{"formula": "Ga2Cu4Pt5Ni", "sg": "C2/m", "case": "pressurized to 8 GPa", "xc": "PBEsol", "lowest optical phonon at the zone centre (negative if imaginary) [cm⁻¹]": 30.28}